Simulation summary

NaGdO₂ (sodium gadolinium oxide) in I4₁/amd, No. 141 (300 K) was studied in r²SCAN, where its κL,a equals 6.6 W m-1 K-1, its lattice thermal conductivity along the b axis equals 6.6 W m-1 K-1 and its lattice thermal conductivity along [001] equals 5.6 W m-1 K-1.
Within r2SCAN with HSE06 band edges, WIr₃/CdS(000-1) (remark: this method failed its lab check) is found to have an n-SBH of 0.16 eV and a p-SBH of 2.01 eV.
Within r²SCAN, Pd₁₂InSb₃ (palladium indium antimonide) in P4/mmm, No. 123 is found to have a real permittivity ε′ at 633 nm of -6.6 and an imaginary dielectric function ε2(633 nm) of 34.
Ni2CoSe4 in C2/m was studied in r²SCAN, where its 3d-projected local density of states at the Fermi level per eV per nickel atom equals 0.32, its 3d-projected local density of states at the Fermi level per eV per cobalt atom equals 0.55 and its 4p-projected local density of states at the Fermi level per eV per selenium atom equals 0.32.
Within r²SCAN, the Sr-Au compound Sr₅Au₆ in Cmmm, No. 65 is found to have a real permittivity ε′ at 633 nm of -2.9 and an imaginary dielectric function ε2(633 nm) of 9.6.
K2AtBr in R-3m was studied in r2SCAN+rVV10, where its conduction-band effective mass parallel to the ab plane equals 0.33 m0 and its me*[001] equals 0.32 m0.
The (102) face of LiPrSb (lithium praseodymium antimonide) in Pnma, No. 62 was studied in r²SCAN, where its surface energy per unit area equals 0.72 J/m².
Within r2SCAN+rVV10, MgMnGa₄Se₈ (magnesium manganese gallium selenide) in P-4, No. 81 (300 K) is found to have a phonon frequency at which cumulative κ_lat reaches 50% of the total of 35 cm-1 and a phonon frequency at which cumulative κ_lat reaches 90% of the total of 74 cm-1.